Computed values

| compound | space group | theory | lowest plasmon energy [eV] | width of the transparency window above the plasmon [eV] | solar absorptance αs (opaque) [%] | visible light transmittance of a 10 nm film [%] | mean imaginary dielectric constant ε₂ due to interband transitions at wavelengths of 800 to 2500 nm |
|---|---|---|---|---|---|---|---|
| Ca6In2N | Fm-3m | DFT (r2SCAN) | 1.10 | 0.00 | 55 | 35 | 4.0 |